First-principles data

At the r²SCAN level, GdPd2P2 (I4/mmm, no. 139) (remark: other calculations of this phase find no net moment) shows a total spin moment of 7.01 μB/formula unit.
According to GGA-PBEsol, Fe9Se10 (P-1, no. 2) (remark: doubtful; another spin order may be lower) has a total spin moment of 7.22 μB/formula unit.
At the r²SCAN level, KNa7Co2O6 (C2/m, no. 12) shows a total spin moment of 0.00 μB/formula unit.
At the OFR2 level, B2 ruthenium aluminide shows a total spin moment of 0.00 μB/formula unit.
At the r2SCAN+rVV10 level, Y2ReAl3 (R-3m, no. 166) shows a total spin moment of 0.00 μB/formula unit.
According to r²SCAN, YNpSb2 (P4/mmm, no. 123) (remark: another spin order may be lower) has a total spin moment of 3.94 μB/formula unit.
According to r2SCAN+U+rVV10, Mn2VI6 (Pnnm) has a total spin moment of 0.00 μB/formula unit.
At the r²SCAN level, Sc7Ru2Te2 (Imm2) (remark: the magnetic order is undecided) shows a total spin moment of 0.00 μB/formula unit.
According to vdW-DF-cx, MnAs2Se2 (P-3m1, no. 164) (remark: another spin order may be lower) has a total spin moment of 2.39 μB/formula unit.
According to HSE06, Na2Mg6(CO3)7 (P-3c1, no. 165) has a total spin moment of 0.00 μB/formula unit.
According to PBE+U, NaFeO2 (I-42d) has a total spin moment of 0.00 μB/formula unit.
According to r2SCAN+D4, bismuth trichloride (P63/mmc, no. 194) has a total spin moment of 0.00 μB/formula unit.
At the r²SCAN level, NbIBr2Cl (P-1, no. 2) shows a total spin moment of 0.00 μB/formula unit.
At the r2SCAN+U level, nickel(II) orthosilicate (P63mc, no. 186) shows a total spin moment of 0.00 μB/formula unit.
At the r2SCAN+U level, NaCrF4 (P21/c, no. 14) shows a total spin moment of 0.00 μB/formula unit.
According to r²SCAN, Ba2BiH (R-3m, no. 166) has a total spin moment of 0.00 μB/formula unit.